According to r2SCAN+rVV10, P63/mmc Zr(0001) on P63/mmc WS2(0001), fit 2 (remark: this method failed a lab check: work of separation) has an ideal work of separation (W_sep) of 1.49 J m-2.
At the r2SCAN+rVV10 level, a film of cubic Co2MnSi(111) on fluorite CaF2(111) (remark: this method failed a lab check: work of separation) shows an ideal work of separation (W_sep) of 1.10 J m-2.
At the r2SCAN+rVV10 level, Pm-3m Sr3BiN(110) on I41/amd TiO2(101) shows an ideal work of separation (W_sep) of 0.93 J m-2 and a shortest film–substrate distance of 2.42 Å.
According to r2SCAN+rVV10, a film of tetragonal SnO2(110) on cubic CsHgF3(100), fit 2 has an ideal work of separation (W_sep) of 1.58 J m-2, a shortest film–substrate distance of 2.04 Å and an interfacial dipole of 2.05 eV.
At the r2SCAN+rVV10 level, I-42m Cu2CdGeSe4(001) on Fd-3m Ge(110), fit 2 shows an ideal work of separation (W_sep) of 0.583 J m-2, a shortest film–substrate distance of 2.47 Å and an interfacial dipole of -0.406 eV.
According to r2SCAN+rVV10, a film of cubic ScSe(100) on orthorhombic Sb2Se3(100) (remark: this method failed a lab check: work of separation) has an ideal work of separation (W_sep) of 0.855 J m-2.
At the r2SCAN+rVV10 level, a film of trigonal SiTe2(0001) on rhombohedral MoS2(0001) (remark: this method failed a lab check: work of separation) shows an ideal work of separation (W_sep) of 0.310 J m-2.
According to r2SCAN+rVV10, a Ta(110)/Si-terminated W5Si3(110) stack (remark: this method failed its lab check) has a separation work of 4.53 J m-2, a work of adhesion (limited to the metal's work of cohesion) of 4.53 J m-2 and a wetting angle of 54 deg.
According to r2SCAN+rVV10, a film of hexagonal LiPd(10-11) on orthorhombic Nb3B4(011) has an ideal work of separation (W_sep) of 3.39 J m-2, a shortest film–substrate distance of 2.08 Å and a contact potential difference (CPD) of -1.79 eV.
According to r2SCAN+rVV10, a film of B2 PrMg(111) on monoclinic NbSb2(10-1) has an ideal work of separation (W_sep) of 2.35 J m-2, a shortest film–substrate distance of 2.94 Å and a contact potential difference (CPD) of -2.37 eV.
At the r2SCAN+rVV10 level, a film of cubic MgAu(110) on orthorhombic Zn2SnO4(001) [spinel (100)] (remark: this method failed a lab check: work of separation) shows an ideal work of separation (W_sep) of 1.99 J m-2.
According to r2SCAN+rVV10, a film of bcc Na(110) on β-Ta2N(11-2-1) has an ideal work of separation (W_sep) of 1.12 J m-2, a shortest film–substrate distance of 2.53 Å and a contact potential difference (CPD) of -1.45 eV.
According to r2SCAN+rVV10, a film of trigonal SiTe2(0001) on oP10-CrB4(001), fit 3 has an ideal work of separation (W_sep) of 1.39 J m-2, a shortest film–substrate distance of 2.27 Å and a contact potential difference (CPD) of -0.247 eV.
According to r2SCAN+rVV10, Pm-3m SrTiO3(100) on Fm-3m LaN(100) has an ideal work of separation (W_sep) of 3.33 J m-2, a shortest film–substrate distance of 2.04 Å and an interfacial dipole of 2.25 eV.
At the r2SCAN+rVV10 level, a film of rhombohedral Al2O3(0001) on trigonal SnS2(0001) shows an ideal work of separation (W_sep) of 0.38 J m-2, a shortest film–substrate distance of 2.68 Å and an interfacial dipole of 0.54 eV.
According to r2SCAN+rVV10, I4/mmm In(110) on Pm-3m YMg(110), fit 4 has an ideal work of separation (W_sep) of 2.02 J m-2, a shortest film–substrate distance of 3.01 Å and a contact potential difference (CPD) of 0.386 eV.
At the r2SCAN+rVV10 level, a film of hexagonal C(0001) on cubic Rb2S(111) (remark: this method failed a lab check: work of separation) shows an ideal work of separation (W_sep) of 0.243 J m-2.
At the r2SCAN+rVV10 level, Ir(001) on KTaO3(110) (cubic perovskite structure) (remark: this method failed a lab check: a work of adhesion's change between two substrates) shows a separation work of 1.38 J m-2, a work of adhesion (limited to the metal's work of cohesion) of 1.38 J m-2 and a wetting angle of 128 deg.
According to r2SCAN+rVV10, an Ir(111)/BaO-terminated BaZrO3(001) stack (remark: this method failed a lab check: a work of adhesion's change between two substrates) has a separation work of 0.86 J m-2, a work of adhesion (limited to the metal's work of cohesion) of 0.86 J m-2 and a wetting angle of 135 deg.
According to r2SCAN+rVV10, a film of hexagonal YCu5(10-10) on hexagonal CdS(10-10) (remark: this method failed a lab check: work of separation) has an ideal work of separation (W_sep) of 1.69 J m-2.
According to r2SCAN+rVV10, Al(001) on ZrSi2(001) (C49 structure) has a separation work of 2.22 J m-2, a work of adhesion (limited to the metal's work of cohesion) of 2.22 J m-2, a wetting angle of 31 deg and an interface distance d_int of 1.79 Å.
According to r2SCAN+rVV10, a Ti(0001)/YF3(111) stack (remark: this method failed a lab check: a work of adhesion's change between two substrates) has a separation work of 1.28 J m-2, a work of adhesion (limited to the metal's work of cohesion) of 1.28 J m-2 and a wetting angle of 118 deg.
According to r2SCAN+rVV10, a film of tetragonal BaO2(001) on orthorhombic AlInN2(010) [wurtzite (10-10)], fit 3 has an ideal work of separation (W_sep) of 0.760 J m-2, a shortest film–substrate distance of 2.29 Å and an interfacial dipole of -1.08 eV.
According to r2SCAN+rVV10, a film of bcc Nb(110) on sillenite Bi12GeO20(110) (remark: this method failed a lab check: work of separation) has an ideal work of separation (W_sep) of 3.88 J m-2.
At the r2SCAN+rVV10 level, P-3m1 MgI2(0001) on Fm-3m MgO(100) shows an ideal work of separation (W_sep) of 0.258 J m-2, a shortest film–substrate distance of 3.49 Å and an interfacial dipole of 0.0179 eV.
At the r2SCAN+rVV10 level, a film of orthorhombic Si2CN4(100) on rock-salt LiI(110) shows an ideal work of separation (W_sep) of 0.51 J m-2, a shortest film–substrate distance of 1.96 Å and an interfacial dipole of -0.01 eV.
At the r2SCAN+rVV10 level, a film of rock-salt KF(100) on α-SrBr2(001), fit 2 shows an ideal work of separation (W_sep) of 0.291 J m-2, a shortest film–substrate distance of 2.29 Å and an interfacial dipole of -1.56 eV.
According to r2SCAN+rVV10, a film of trigonal AlPO4(0001) on aragonite-type LaBO3(100) has an ideal work of separation (W_sep) of 2.06 J m-2, a shortest film–substrate distance of 1.83 Å and an interfacial dipole of 3.73 eV.
At the r2SCAN+rVV10 level, Pmc21 ScAlN2(100) [wurtzite (11-20)] on R-3c CaCO3(10-11) shows an ideal work of separation (W_sep) of 1.28 J m-2, a shortest film–substrate distance of 1.89 Å and an interfacial dipole of 1.56 eV.
According to r2SCAN+rVV10, Pmn21 TaIrTe4(001) on Fm-3m CoSi2(111) has an ideal work of separation (W_sep) of 0.53 J m-2, a shortest film–substrate distance of 2.50 Å and a contact potential difference (CPD) of -0.59 eV.
According to r2SCAN+rVV10, I4/mmm In(101) on Pm-3m ScPd3(111) has an ideal work of separation (W_sep) of 2.48 J m-2, a shortest film–substrate distance of 2.73 Å and a contact potential difference (CPD) of -0.534 eV.
According to r2SCAN+rVV10, a film of cubic BaF2(110) on trigonal B2O3(01-11) has an ideal work of separation (W_sep) of 0.525 J m-2, a shortest film–substrate distance of 1.45 Å and an interfacial dipole of -1.69 eV.